First-principles data

Formula & Space group & Method & Refractive indices for light polarised (across c) & Refractive indices for light polarised (along c) \\
\hline
ordered AgIn$_{0.5}$Al$_{0.5}$Se$_{2}$ & I$\bar{4}$, No. 82 & r2SCAN and r2SCAN+rVV10 & 2.654 & 2.627 \\